Compound; Space group; System; Functional; Remark; Result
TiCo4Ga3; I4/mmm; -; r²SCAN; -; "largest local moment 0.96 μ_B; saturation magnetisation μ_0M_s 0.00 T; abs((N_↑ − N_↓)/(N_↑ + N_↓)) at EF 0.00 %; energy of the lowest non-ferromagnetic order relative to the ferromagnetic state -40 meV per magnetic atom"
CsBiN; C2/m, monoclinic; biaxially strained by -1% in the (010) plane; r2SCAN+SOC; -; "D(E) averaged from about 0.2 eV below to about 0.2 eV above EF 0.524 states/eV per atom; strain energy per atom 0.376 meV atom⁻¹; average in-plane normal stress (+ tensile, − compressive) -0.189 GPa"
Mg3Ti2O7; Cmc21; -; r²SCAN; -; "shortest Ti–O distance 1.89 Å; shortest Mg–O distance 2.00 Å"
Na2Au2Ba2Te3Se; P1, triclinic; -; r²SCAN; doubtful; harmonic average of the effective mass of holes over crystal directions 0.649 m_0
Mg4Bi2O; I4/mmm, tetragonal; -; HSE; -; computed E_gap 0.25 eV
K3BaCu7S6; C2/m, monoclinic; -; r²SCAN; -; "m*_DOS (electrons) 1.1 m_0; effective density of states in the conduction band at room temperature 2.8e+19 cm⁻³; energy difference between the first and second conduction bands 1.10 eV; effective mass (holes) 0.90 m_0; hole density-of-states effective mass 1.8 m_0; valence-band effective DOS at room temperature 6.2e+19 cm⁻³"
Zn0.3125Cd0.6875Se–Zn0.0625Mg0.9375Se heterointerface on a (001) InP substrate; -; -; HSE06 + spin-orbit coupling; -; "conduction band step from the first layer to the second layer 0.993 eV; valence band step from the second layer to the first layer 0.849 eV; computed band gap Eg of the first layer 1.56 eV; computed band gap Eg of the second layer 3.40 eV"
LaCuW2O8; P-1, triclinic; calculated at 300 K; r²SCAN; -; "lattice thermal conductivity (kL) 1.8 W m⁻¹ K⁻¹; κ_lat without phonon-isotope scattering 1.8 W m⁻¹ K⁻¹; κph with boundary scattering for 100 nm grains 1.4 W m⁻¹ K⁻¹; phononic thermal diffusivity 0.75 mm²/s; heat capacity at constant volume (Cv) 2.33 MJ/(m³ K); heat-capacity-weighted anharmonic linewidth-to-frequency ratio in percent 4.0"
orthorhombic palladium diselenide; -; -; HSE06 + spin-orbit coupling; -; "intrinsic Seebeck coefficient along the c axis at room temperature 537 μV/K; intrinsic Seebeck coefficient along the c axis at 600 K 327 μV/K; intrinsic Seebeck coefficient along the c axis at 900 K 258 μV/K"
UO2At; Cmcm, orthorhombic; -; r2SCAN+rVV10; -; CBM effective mass 3.80 m_0
SiCaOxNy glass (Si:Ca = 83:17, O:N = 53:47); -; -; r2SCAN with HSE06's shift; a learned potential made the glass; "computed optical band gap (Tauc) 5.043 eV; refractive index (633 nm) 1.769"
CsAg5Te3; P42/mnm, tetragonal; -; r2SCAN+rVV10; -; "E_above_hull 0.0 meV atom⁻¹; cohesive energy 3.03 eV atom⁻¹; ρ 7.21 g/cm³; ΔHf (incl. SOC) -0.345 eV atom⁻¹"
MgScCu; I4mm, tetragonal; -; GGA-PBEsol; -; mean atomic volume 18.4 Å^3/atom
HfZrN; P3m1, trigonal; -; r²SCAN; -; "avg. Bader charge (Hf) 0.85 e; avg. Bader charge (Zr) 1.21 e; avg. Bader charge (N) -1.96 e"
CuMn4AlSe8; F-43m, cubic; -; r²SCAN; -; occupied Se 4p band centre relative to EF -3.35 eV
Na3Cu(NO3)(P2O7)·3H2O; P21/m; -; r²SCAN; -; "elastic shear modulus 17.8 GPa; E 45.2 GPa; transverse contraction ratio 0.27; ρ 2.50 g/cm³; B 32.4 GPa; universal anisotropy index (5G_V/GR + KV/KR − 6) 0.63"
Mg2Au5Zn; Pbam, orthorhombic; -; r²SCAN; -; "plasma frequency 7.06 eV; vF,rms 11.0 ×10⁵ m/s; electrical resistivity times electron MFP 11.4 ×10⁻¹⁶ Ω m²; minimum plasma energy ħω_p 6.86 eV; largest principal plasma frequency 7.38 eV; resistivity–mean free path product along the best axis 10.7 ×10⁻¹⁶ Ω m²"
PtTe5; P2/m, monoclinic; -; r2SCAN+rVV10; metallic, and in good metals electrons carry most of the heat; "B/G 1.66; longitudinal sound velocity 3.11 km/s; vt 1.80 km/s; vm 1.99 km/s; Debye temp. 193 K; minimum lattice thermal conductivity 0.39 W m⁻¹ K⁻¹"
Hg3ZrSe2Cl6; P21/c, monoclinic; -; r2SCAN + spin-orbit coupling; -; "spin splitting ΔEVB 0.00 meV; coefficient α of the SOC-induced valence-band spin splitting 0.00 eV Å; spin splitting of the conduction band 0.00 meV; spin-splitting coefficient α for conduction electrons 0.00 eV Å"
TiPtAu7; Imm2, orthorhombic; -; DFT-LDA; -; computed E_gap 0.00 eV
CsLiSrBr4; P21/m, monoclinic; -; r2SCAN + spin-orbit coupling; -; "spin splitting ΔEVB 0.00 meV; coefficient α of the SOC-induced valence-band spin splitting 0.00 eV Å; spin splitting of the conduction band 0.00 meV; spin-splitting coefficient α for conduction electrons 0.00 eV Å"
Cu2NbGe; P4/mmm, tetragonal; -; r²SCAN; -; product of resistivity and electron mean free path along the least favourable axis 22.2 ×10⁻¹⁶ Ω m²
Ta0.6Dy0.4O2.1 on a GaN substrate; -; -; r2SCAN with hybrid band edges; "a learned potential made the glass; 4f levels left out"; valence band offset (barrier for holes) 1.194 eV
Tb2TeS2; Immm, orthorhombic; -; r2SCAN+rVV10; 4f levels left out; "E_above_hull 27 meV atom⁻¹; ρ 5.61 g/cm³; ΔHf (incl. SOC) -2.154 eV atom⁻¹"
Ce(AsO4)Cl; C2/m, monoclinic; -; r2SCAN shifted to the HSE06 gap; -; "real part of the refractive index for E ∥ b at 589 nm 2.10; refractive index at 4° from [001] at a wavelength of 589 nm 2.31; 589 nm index of refraction with vibration direction approximately normal to (100) 2.49"
TiRhBi; F-43m, cubic; -; r2SCAN + spin-orbit coupling; The undoped crystal's own electrons and holes change the coefficient by 10 μV/K or more up to 10¹⁹ per cm³ at 900 K, and the second set's often at heavier doping and lower temperature too. Those values hang on the gap, and on giving electrons and holes the same relaxation time; "undoped electrical conductivity over relaxation time at 600 K 0.0031 ×10¹⁸ per Ω m s; undoped electrical conductivity over relaxation time at 900 K 0.11 ×10¹⁸ per Ω m s"
BaAg2 (011) (Imma) on a K2PtS2 (011) (Immm) substrate; -; -; r2SCAN+rVV10; this method failed a lab check: work of separation; work of separation 0.75 J m⁻²
As0.08Se0.86S0.06 glass; -; -; r2SCAN with HSE06's shift; "a learned potential made the glass; this method failed a lab check: Tauc gap, between like materials"; computed optical band gap (Tauc) 1.498 eV
Fe2Pt3Ni; C2/m, monoclinic; -; GGA-PBEsol; -; lowest ω_opt(Γ) (< 0 if imaginary) 90.53 cm^-1
Sc6MgNi2 (011) surface; Immm, orthorhombic; treated as non-magnetic; r²SCAN; -; E_vac − EF 3.30 eV
ScGe3; Pm-3m; -; r²SCAN; -; "avg. Bader vol. (Sc) 11.2 Å^3; avg. Bader vol. (Ge) 20.3 Å^3"
VNi6Sn; P4/mmm, tetragonal; -; r²SCAN; -; total magnetic moment per atom 0.00 μ_B/atom